First-principles data

Compound; Symmetry; Method; Direct absorption at 589 nm [per μm]; Efficiency of an ideal solar cell 0.5 μm thick by direct absorption [%]
Rb2InGaBr6; Fm-3m, #225; r²SCAN+rVV10 shifted to the HSE06 gap; 61; 11.3